La₄Pd₃Rh (space group P1̄), biaxially strained by -1% in the (001) plane; MACE-MPA-0 (machine-learned potential); mean atomic volume 25.4 Å^3/atom
Cu₆AuZn₂ (space group C2/m); DFT-r2SCAN; avg. Im ε_inter for λ from 800 to 2500 nm 12
Rb2SrP4O12 (space group I-4); DFT-r2SCAN; effective mass of electrons 0.53 m0
FeAlO₃ (space group Pnma); r²SCAN+U; mean net atomic charge of Fe from Bader analysis 1.90 e; mean net atomic charge of Al from Bader analysis 2.59 e; mean net atomic charge of O from Bader analysis -1.50 e
MgAl₂O₄ spinel (space group Fd3̄m), substitutional Si on the Al site (SiAl); DD-RSH-CAM (remark: further charges may be stable); (+/-) thermodynamic transition level above the valence band edge 8.46 eV; (+/-) thermodynamic transition level below the conduction band edge 0.84 eV
BaMg2P2O8 (space group P-3); optB88-vdW; mean atomic volume 15.4 Å^3/atom
Ag₅Sn (space group R32), biaxially strained by +1.2% in the (101̄0) plane; r²SCAN+D3(BJ)-ATM; density of electronic states g(E) within roughly 0.2 eV on either side of the Fermi level 0.263 states/eV per atom; strain-induced change in total energy 1.989 meV per atom; average in-plane stress (tensile positive) 1.533 GPa
Cd(ClO₄)₂ (space group P3̄); optB86b-vdW; density 3.29 g/cm³
ZnBeSe₂ (space group I4̄2d); G0W0 from r²SCAN, before the exciton; one-shot GW bandgap before subtracting the exciton binding energy 4.04 eV
YTiAu₄ (space group P4/mmm); DFT-r2SCAN; 4d orbital population per Y atom (occupied states) 2.3; centroid of the occupied Y 4d PDOS (EF = 0) -3.03 eV; 3d orbital population per Ti atom (occupied states) 2.9; centroid of the occupied Ti 3d PDOS (EF = 0) -1.86 eV; 5d orbital population per Au atom (occupied states) 9.6; centroid of the occupied Au 5d PDOS (EF = 0) -4.95 eV
Sc2ZnGa2 (space group P4/mbm); DFT-r2SCAN; absorption cross section per particle volume (C_abs/V) for a small sphere immersed in water, 400 to 700 nm 17 μm²/μm³; absorption cross section per particle volume (C_abs/V) for a small sphere immersed in water, 700 to 1350 nm 5.6 μm²/μm³
Hg₃(BO₃)₂ (space group R3̄c); r²SCAN+rVV10; electron DOS mass mde 1.4 m0; electron effective density of states (Nc) at 300 K 4.1e+19 per cm³; energy difference between the first and second conduction bands 1.60 eV; effective mass of holes 3.3 m0; mdh* 14 m0; Nv at 300 K 1.3e+21 per cm³
Sc₄HfZn₅ (space group P4/mmm); DFT-r2SCAN; avg. Im ε_inter for λ from 800 to 2500 nm 14
In₆TeO₁₂ (space group R3̄); DFT-r2SCAN; r2SCAN Eg w/o SOC 1.92 eV
Li₂Al₇O₂N₆F (space group I4̄m2); DFT-r2SCAN; modulus of elasticity in shear 90 GPa; elastic modulus 224 GPa
MgSrNF (space group R3m); EV93; effective mass of electrons 0.42 m0